Simulation summary

C17H12Cl2N2O2S2 (P-1); r2SCAN+rVV10; nearest neighbours (C–H): 1.08 Å; nearest neighbours (C–O): 1.21 Å; nearest neighbours (C–N): 1.28 Å; nearest neighbours (C–C): 1.38 Å; nearest neighbours (C–Cl): 1.73 Å; nearest neighbours (C–S): 1.74 Å
MgAg3Al2 (P63/mmc); DFT (r2SCAN); nearest neighbours (Ag–Al): 2.63 Å; nearest neighbours (Mg–Ag): 2.89 Å
Rb2CeCl6 (P-3m1); r2SCAN+rVV10; nearest neighbours (Ce–Cl): 2.62 Å; nearest neighbours (Rb–Cl): 3.51 Å
TiMo5Ga2 (P-4m2); DFT (r2SCAN); nearest neighbours (Ti–Mo): 2.46 Å; nearest neighbours (Mo–Mo): 2.48 Å; nearest neighbours (Mo–Ga): 2.75 Å
delafossite SmCuO2; DFT (r2SCAN); nearest neighbours (Cu–O): 1.80 Å; nearest neighbours (Sm–O): 2.35 Å
Ba2Au3ZnBi4 (P-4m2); r2SCAN+rVV10; nearest neighbours (Au–Bi): 2.77 Å; nearest neighbours (Zn–Bi): 2.87 Å; nearest neighbours (Ba–Au): 3.67 Å
Ba2UBe2P4 (C2/m); DFT (r2SCAN); nearest neighbours (Be–P): 2.23 Å; nearest neighbours (U–P): 2.76 Å; nearest neighbours (Ba–P): 3.20 Å
Mg5NiPt4 (P4/mmm); DFT (r2SCAN); nearest neighbours (Mg–Ni): 2.64 Å; nearest neighbours (Mg–Pt): 2.71 Å
K2Ca3Cl8 (C2/m); r2SCAN+rVV10; nearest neighbours (Ca–Cl): 2.69 Å; nearest neighbours (K–Cl): 3.07 Å
Ba2AgZn3Bi4 (P-4m2); r2SCAN+rVV10; nearest neighbours (Zn–Bi): 2.71 Å; nearest neighbours (Ag–Bi): 2.92 Å; nearest neighbours (Ba–Ag): 3.63 Å
Yb5Rh4Ge10 (P4/mbm); DFT (r2SCAN); nearest neighbours (Rh–Ge): 2.44 Å; nearest neighbours (Ge–Ge): 2.46 Å; nearest neighbours (Yb–Ge): 2.91 Å
SrPd2GeP (I4mm); DFT (r2SCAN); nearest neighbours (Ge–P): 2.44 Å; nearest neighbours (Pd–P): 2.49 Å; nearest neighbours (Sr–Pd): 3.26 Å
Hf3ZrCu2 (P4mm); DFT (r2SCAN); nearest neighbours (Hf–Cu): 2.80 Å; nearest neighbours (Zr–Cu): 2.89 Å
TlAlTe2 (I4/mcm); r2SCAN+rVV10; nearest neighbours (Al–Te): 2.64 Å; nearest neighbours (Tl–Tl): 3.41 Å
Cs2LiTlF6 (Fm-3m); DFT (r2SCAN); nearest neighbours (Li–F): 2.19 Å; nearest neighbours (Tl–F): 2.19 Å; nearest neighbours (Cs–F): 3.10 Å
Cs2IrBr2F4 (I4/mmm); r2SCAN+rVV10; nearest neighbours (Ir–F): 1.94 Å; nearest neighbours (Ir–Br): 2.48 Å; nearest neighbours (Cs–F): 3.33 Å
HgCdO2 (C2/m); DFT (r2SCAN); nearest neighbours (Hg–O): 1.98 Å; nearest neighbours (Cd–O): 2.31 Å
Sr2HgO2At2 (C2/m); r2SCAN+rVV10; nearest neighbours (Hg–O): 2.03 Å; nearest neighbours (Sr–O): 2.45 Å; nearest neighbours (Hg–At): 3.47 Å
RbSe2Br6 (C2/c); r2SCAN+rVV10; nearest neighbours (Se–Br): 2.41 Å; nearest neighbours (Rb–Br): 3.46 Å
NaAgMoBr6 (P-31c); r2SCAN+U+rVV10; nearest neighbours (Mo–Br): 2.57 Å; nearest neighbours (Ag–Br): 2.85 Å; nearest neighbours (Na–Br): 2.86 Å
Tb5Pd2In4 (Pbam); DFT (r2SCAN); nearest neighbours (Tb–Pd): 2.85 Å; nearest neighbours (Pd–In): 2.94 Å; nearest neighbours (Tb–In): 3.22 Å
CeYGa3 (Cmcm); DFT (r2SCAN); nearest neighbours (Ga–Ga): 2.43 Å; nearest neighbours (Y–Ga): 3.04 Å; nearest neighbours (Ce–Ga): 3.25 Å
TlCaVBr6 (C2/c); r2SCAN+U+rVV10; nearest neighbours (V–Br): 2.56 Å; nearest neighbours (Ca–Br): 2.87 Å; nearest neighbours (Tl–Br): 3.23 Å
Ti2CF2 MXene; r2SCAN+rVV10; nearest neighbours (Ti–C): 2.09 Å; nearest neighbours (Ti–F): 2.14 Å
KLi2UCl6 (C2/c); r2SCAN+U; nearest neighbours (Li–Cl): 2.33 Å; nearest neighbours (U–Cl): 2.75 Å; nearest neighbours (K–Cl): 3.04 Å
Hf4VSn (C2/c); DFT (r2SCAN); nearest neighbours (Hf–V): 2.72 Å; nearest neighbours (Hf–Sn): 2.96 Å
Mg7Zn2In2 (C2/m); DFT (r2SCAN); nearest neighbours (Mg–Zn): 2.70 Å; nearest neighbours (Zn–In): 3.01 Å
Ba2IrO4 (I4/mmm); DFT (r2SCAN); nearest neighbours (Ir–O): 2.01 Å; nearest neighbours (Ba–O): 2.68 Å
Mn(VO)2(PO4)2·4H2O (I4/m); r2SCAN+U; nearest neighbours (H–O): 0.98 Å; nearest neighbours (P–O): 1.54 Å; nearest neighbours (V–O): 1.61 Å; nearest neighbours (Mn–O): 2.14 Å
SrCu2S2 (I4/mmm); DFT (r2SCAN); nearest neighbours (Cu–S): 2.39 Å; nearest neighbours (Sr–S): 3.14 Å
Mn2Pd2PtAu2 (C2/m); DFT (r2SCAN); nearest neighbours (Mn–Pd): 2.67 Å; nearest neighbours (Au–Au): 2.75 Å; nearest neighbours (Mn–Pt): 2.75 Å
Rb2Dy4Cu4S9 (C2/m); DFT (r2SCAN); nearest neighbours (Cu–S): 2.32 Å; nearest neighbours (Dy–S): 2.68 Å; nearest neighbours (Rb–S): 3.22 Å